Within r²SCAN, Rb2Ga2O(OH)6 (Aea2, no. 41) is found to have a unit cell volume of 841.2 Å³ and a number of atoms in the cell of 68.